* orthorhombic La4Au3Pb (Pmm2): PET-OMAD-S (machine-learned potential) volume of the conventional unit cell (8 atoms) 226.4 Å³
* β-lutetium borate: DFT-PBE cell volume (hexagonal axes, Z = 6) 339.9 Å³
* Fe7TlN2 (P4/mmm): DFT-PBEsol unit-cell volume 107.9 Å³, number of atoms in the cell 10
* tetragonal Ta2W2Mo (I4mm): EAM (force field) unit cell volume (Z = 2) 165.7 Å³, volume per atom 16.57 Å³
* orthorhombic PbIn2O4 (Ama2): DFT-PBEsol volume of the conventional unit cell (Z = 4) 506.3 Å³
* Ga3PAs2 (P3m1): DFT-PBE unit cell volume 138.2 Å³, number of formula units Z 1
* orthorhombic Rh5Sn3 (Cmmm): HISS unit cell volume 249.0 Å³, number of formula units Z 2
* monoclinic Ta3V (Pm): DFT-r2SCAN unit cell volume 960.4 Å³, number of atoms in the cell 56
* monoclinic Mg3Al14O24 (Cm): r²SCAN+rVV10 cell volume V 765.1 Å³, number of formula units Z 2
* tetragonal Hf3ZrO8 (P4/mmm): DFT-PBEsol unit cell volume (12 atoms) 127.4 Å³
* orthorhombic Sb4SiSe4S4 (Imm2): DFT-HSE06 unit cell volume 715.7 Å³, number of atoms in the cell 26
* monoclinic BaSbSe2F (P2_1/c): r²SCAN+D3(BJ) unit cell volume 552.8 Å³, number of formula units Z 4
* RbPdAuCl4 (P-1): DFT-r2SCAN unit cell volume (Z = 2) 431.1 Å³
* rhombohedral AgLi2InF6 (R3): DFT-r2SCAN conventional cell volume (hexagonal axes) 357.3 Å³, number of formula units Z 3
* Ga3In4BN8 (P3m1): PET-OMat-S (machine-learned potential) volume of the unit cell (16 atoms) 211.4 Å³
* trigonal SnGe6Pb (P3m1): SevenNet-0 (machine-learned potential) conventional cell volume 223.5 Å³, number of formula units Z 1